We ran r2SCAN+rVV10 on RhI2Cl (space group Cmc21) and found that its volume of the conventional unit cell is 949.8 Å³ and its number of formula units Z is 8.
We ran r2SCAN+rVV10 on K<sub>2</sub>C<sub>7</sub>N<sub>10</sub> (space group P1, No. 1) and found that its volume of the conventional unit cell is 232.2 Å³ and its number of formula units Z is 1.